- ScInSe2 (R3m), In on Se's site, site 3a at 0 0 0.6, in the growth that favours it most: r2SCAN+rVV10 with HSE06 band edges (remark: further charges may be stable) formation energy in the +1 charge state with the Fermi level at the valence band maximum 2.21 eV, formation energy in the -1 charge state with the Fermi level at the valence band maximum 2.21 eV, formation energy in the -2 charge state with the Fermi level at the valence band maximum 2.32 eV, formation energy in the -3 charge state with the Fermi level at the valence band maximum 2.42 eV
- GaCuLa2Se5 (Cmc21, orthorhombic), vacancy on the La sublattice, at (0, 0.13, 0.38) on Wyckoff site 4a, growth optimized to form this defect: r2SCAN+rVV10 with HSE06 band edges formation energy in the +1 charge state with the Fermi level at the valence band maximum 2.85 eV, formation energy in the -2 charge state with the Fermi level at the valence band maximum 3.30 eV, formation energy in the -3 charge state with the Fermi level at the valence band maximum 4.04 eV
- Sr3AlSb3 (Cmce), C on Sb's site, site 8f at 0 0.21 0.39, in the growth that favours it most: r2SCAN+rVV10 with HSE06 band edges formation energy in the +1 charge state with the Fermi level at the valence band maximum 2.93 eV, formation energy in the -1 charge state with the Fermi level at the valence band maximum 3.22 eV
- TiSr6O8 (Fm-3m, cubic), Ho substitutional on Sr, defect formation energy minimized over growth conditions: r2SCAN with HSE06 band edges (remark: further charges may be stable) formation energy in the +1 charge state with the Fermi level at the valence band maximum -3.56 eV
- Ca2Mg2GeSi (P4mm), B on Ge's site, in the growth that favours it most: r2SCAN with HSE06 band edges formation energy in the 0 charge state with the Fermi level at the valence band maximum 1.83 eV, formation energy in the -1 charge state with the Fermi level at the valence band maximum 1.84 eV
- Cd3BeTe4 (I-42m), interstitial Cd, in the growth that favours it most: r2SCAN+rVV10 with HSE06 band edges (remark: further charges may be stable) formation energy in the +2 charge state with the Fermi level at the valence band maximum 0.02 eV, formation energy in the +1 charge state with the Fermi level at the valence band maximum 1.04 eV, formation energy in the 0 charge state with the Fermi level at the valence band maximum 2.30 eV
- SnTe3O8 (Ia-3, cubic), O self-interstitial, defect formation energy minimized over growth conditions: r2SCAN with HSE06 band edges formation energy in the +1 charge state with the Fermi level at the valence band maximum 0.91 eV, formation energy in the 0 charge state with the Fermi level at the valence band maximum 2.14 eV, formation energy in the -2 charge state with the Fermi level at the valence band maximum 7.02 eV
- PtTeSe4 (C2/m), Pt vacancy, in the growth that favours it most: r2SCAN+rVV10 with HSE06 band edges (remark: further charges may be stable) formation energy in the +2 charge state with the Fermi level at the valence band maximum 1.54 eV, formation energy in the +1 charge state with the Fermi level at the valence band maximum 1.40 eV, formation energy in the 0 charge state with the Fermi level at the valence band maximum 0.56 eV, formation energy in the -1 charge state with the Fermi level at the valence band maximum 1.13 eV, formation energy in the -2 charge state with the Fermi level at the valence band maximum 1.28 eV, formation energy in the -4 charge state with the Fermi level at the valence band maximum 1.88 eV
- BaAl2P4O14 (P-1, triclinic), C substitutional on O, 2i site at (0.23, 0.64, 0.98), under the growth conditions most favorable for the defect: r2SCAN with HSE06 band edges formation energy in the +2 charge state with the Fermi level at the valence band maximum -0.01 eV, formation energy in the +1 charge state with the Fermi level at the valence band maximum 1.62 eV, formation energy in the 0 charge state with the Fermi level at the valence band maximum 5.26 eV, formation energy in the -1 charge state with the Fermi level at the valence band maximum 9.12 eV, formation energy in the -2 charge state with the Fermi level at the valence band maximum 15.15 eV
- Ca2BiO2(AsO4) (Cmc21), Li on Ca's site, in the growth that favours it most: r2SCAN with HSE06 band edges (remark: further charges may be stable) formation energy in the +1 charge state with the Fermi level at the valence band maximum 1.24 eV, formation energy in the -1 charge state with the Fermi level at the valence band maximum 2.53 eV
- CaSr2O3 (P-3m1, trigonal), vacancy on the Ca sublattice, defect formation energy minimized over growth conditions: r2SCAN with HSE06 band edges formation energy in the +1 charge state with the Fermi level at the valence band maximum 3.64 eV, formation energy in the -1 charge state with the Fermi level at the valence band maximum 4.27 eV, formation energy in the -2 charge state with the Fermi level at the valence band maximum 5.70 eV
- GaSr2SiP (P21/m, monoclinic), Li substitutional on Sr, Wyckoff 2e, fractional coordinates (0.18, 0.25, 0.4), defect formation energy minimized over allowed chemical potentials: r2SCAN+rVV10 with HSE06 band edges formation energy in the +1 charge state with the Fermi level at the valence band maximum 2.07 eV, formation energy in the 0 charge state with the Fermi level at the valence band maximum 1.95 eV, formation energy in the -1 charge state with the Fermi level at the valence band maximum 1.96 eV
- Al3InN4 (Cm, monoclinic), vacancy on the N sublattice, 2a site (0.42, 0, 0.73), in equilibrium with the host's decomposition products: r2SCAN with HSE06 band edges (remark: further charges may be stable) formation energy in the +3 charge state with the Fermi level at the valence band maximum -0.16 eV, formation energy in the +2 charge state with the Fermi level at the valence band maximum -0.45 eV, formation energy in the +1 charge state with the Fermi level at the valence band maximum -0.32 eV, formation energy in the 0 charge state with the Fermi level at the valence band maximum 3.14 eV
- MgCu2GeTe4 (I-42m, tetragonal), Zn substitutional on Cu, defect formation energy minimized over growth conditions: r2SCAN+rVV10 with HSE06 band edges formation energy in the +1 charge state with the Fermi level at the valence band maximum -0.05 eV, formation energy in the 0 charge state with the Fermi level at the valence band maximum 0.80 eV
- FeSbS (P21/c, monoclinic), interstitial H atom, defect formation energy minimized over growth conditions: r2SCAN with HSE06 band edges formation energy in the +1 charge state with the Fermi level at the valence band maximum 0.82 eV, formation energy in the 0 charge state with the Fermi level at the valence band maximum 2.09 eV, formation energy in the -1 charge state with the Fermi level at the valence band maximum 3.59 eV
- Sr2Ge3O8 (C2/m, monoclinic), La substitutional on Sr, defect formation energy minimized over growth conditions: r2SCAN with HSE06 band edges formation energy in the +1 charge state with the Fermi level at the valence band maximum -3.02 eV, formation energy in the -1 charge state with the Fermi level at the valence band maximum 5.64 eV